DFT results

With DFT-r2SCAN, we obtain for Pd12Zn3In (P4/mmm) an unscreened plasma frequency of 4.86 eV, a vF,rms of 3.79 ×10⁵ m/s, a λ × ρ0 of 9.92 ×10⁻¹⁶ Ω m², a lowest plasma frequency ωp of 4.31 eV, a maximum plasma frequency of 5.11 eV and a resistivity scaling figure of merit ρλ for the best axis of 9.07 ×10⁻¹⁶ Ω m². Calculations on Rb6Au2S (Pnnm) with DFT-r2SCAN yield an unscreened plasma frequency of 0.68 eV, a vF,rms of 2.01 ×10⁵ m/s, a λ × ρ0 of 254 ×10⁻¹⁶ Ω m², a lowest plasma frequency ωp of 0.40 eV, a maximum plasma frequency of 0.83 eV and a resistivity scaling figure of merit ρλ for the best axis of 173 ×10⁻¹⁶ Ω m². With DFT-r2SCAN, we obtain for YNiIn (P-62m) an unscreened plasma frequency of 3.71 eV, a vF,rms of 3.38 ×10⁵ m/s, a λ × ρ0 of 14.3 ×10⁻¹⁶ Ω m², a lowest plasma frequency ωp of 3.10 eV, a maximum plasma frequency of 4.70 eV and a resistivity scaling figure of merit ρλ for the best axis of 9.10 ×10⁻¹⁶ Ω m². With DFT-r2SCAN, we obtain for TaV2Sb (P42/mmc) an unscreened plasma frequency of 1.91 eV, a vF,rms of 2.61 ×10⁵ m/s, a λ × ρ0 of 37.5 ×10⁻¹⁶ Ω m², a lowest plasma frequency ωp of 1.89 eV, a maximum plasma frequency of 1.93 eV and a resistivity scaling figure of merit ρλ for the best axis of 37.0 ×10⁻¹⁶ Ω m².